First-principles data

According to r²SCAN, a neutral Pd vacancy (V_Pd) in hexagonal UPd2Al3 in P6/mmm has an energy of a vacancy of the most electronegative element of 2.49 eV and a change of the net moment by a vacancy of 0.21 μB.